{"formula": "NbPdTe5", "sg": "#51", "xc": "r2SCAN+rVV10", "V/N [Å^3/atom]": 29.3}
{"formula": "GePt2V", "sg": "#51", "xc": "DFT (r2SCAN)", "G [GPa]": 74.7, "Young's modulus [GPa]": 197, "Poisson ratio": 0.32, "D_calc [g/cm3]": 13.8, "modulus of hydrostatic compression [GPa]": 178, "universal anisotropy": 0.35}
{"formula": "C2H4F2O6Pb2S2", "sg": "#15", "xc": "r2SCAN+rVV10", "E_form [eV/atom]": -1.24}
{"formula": "GeNbTe4Ti", "sg": "#1", "xc": "r2SCAN+rVV10", "V/N [Å^3/atom]": 26.4}
{"formula": "MgTe0.756Se0.244", "sg": "#216", "case": "configurationally random alloy", "xc": "hybrid DFT (HSE06)", "X-valley bandgap measured from the VBM [eV]": 3.51}
{"formula": "LaNi2Sr", "sg": "#38", "xc": "DFT (r2SCAN)", "ε1 at 633 nm": 0.05, "absorptive part ε2 of the complex permittivity for 633 nm light": 17}
{"formula": "SrLaAg2Sb2", "sg": "P-3m1", "case": "on the lattice of SrLaPd2Sb2", "xc": "SevenNet-l3i5 (machine-learned potential)", "remark": "without LO-TO splitting", "top zone-centre optical mode [1/cm]": 164}
{"formula": "Li3Nd3O12W2", "sg": "#230", "xc": "DFT (r2SCAN)", "Li root mean square displacement (1D RMSD) at 0 K [angstrom]": 0.076, "Nd root mean square displacement (1D RMSD) at 0 K [angstrom]": 0.032, "W root mean square displacement (1D RMSD) at 0 K [angstrom]": 0.028, "O root mean square displacement (1D RMSD) at 0 K [angstrom]": 0.054}